| formula | symmetry | observed | functional | remark | E_form [eV/atom] |
|---|---|---|---|---|---|
| Tl6HgBr8 | R-3 | - | r²SCAN+rVV10 | - | -0.85 |
| CaSbS3 | #148 | - | LDA | doubtful: it includes the strain energy of another functional's geometry | -0.92 |
| Cs2Hg3I8 | #8 | - | r²SCAN-L | - | -0.78 |
| KYO2 | #194 | - | PBEsol | - | -2.87 |
| ditantalum pentoxide | #8 | Ta2O5 (β, orthorhombic): formation enthalpy = -2047.3 kJ/mol | r2SCAN | - | -3.03 |
| CePt2AlSi | #129 | - | r2SCAN | - | -1.19 |
| GaCrV2O6 | R3 | - | r²SCAN+U | - | -2.37 |
| InBiS2 | P2/c | - | PET-MAD-S 1.6 (machine-learned potential) | - | -0.53 |
| NaGaTe2 | #122 | - | HSE06+D3 | - | -0.66 |
| K24AgBi7Cl48 | #2 | - | HSEsol | - | -1.67 |
| ordered Hf0.5Ti0.5VSi2 | #47 | - | r2SCAN | - | -0.36 |
| Pd8Pt2Zn | #12 | - | r2SCAN | - | -0.15 |
| NbNiCo4 | #216 | - | PBEsol | - | -0.08 |
| aluminum orthoniobate | #3 | - | HSE06 | - | -2.82 |
| La2MgGa | #63 | - | r2SCAN | - | -0.43 |
| MnFe2CoP2 | #26 | - | r2SCAN | - | -0.49 |
| Rb3Bi2Cl6F3 | #164 | - | r²SCAN+rVV10 | - | -2.08 |
| TiTaRu2Si4 | #99 | - | PBEsol | - | -0.47 |
| TiMn3Ga2C2 | #156 | - | r2SCAN | - | -0.31 |
| Ti2WMn3 | #123 | - | r2SCAN | - | -0.09 |
| Ca2MgS3 | #164 | - | HSE06 | doubtful: it includes the strain energy of another functional's geometry | -2.03 |
| ordered In0.75Ga0.25P0.75Sb0.25 | #25 | - | LDA | doubtful: it includes the strain energy of another functional's geometry | -0.17 |
| Nb4C3 | #139 | - | r²SCAN+D3(BJ) | - | -0.65 |
| Sc17OsMo3O36 | P1 | - | r²SCANh | - | -3.36 |
| YbP5 | #4 | - | r2SCAN | - | -0.54 |
| Cs2Li4BrCl5 | #121 | - | PET-OMAD-S (machine-learned potential) | - | -1.86 |
| HfFeHg4 | F-43m | - | BLYP | doubtful: it includes the strain energy of another functional's geometry | 1.02 |
| Na4Li7Cu3SiTe9 | #20 | - | HSEsol | - | -0.80 |
| LuPt2In | #194 | - | r2SCAN | - | -1.06 |
| Ti3Fe4Ga | P4/mmm | - | SCAN | - | -0.32 |
| Zr2SeS2 | #70 | - | r2SCAN | - | -1.76 |
| ordered K0.5Na0.5RbSe | #99 | - | SevenNet-l3i5 (machine-learned potential) | - | -0.93 |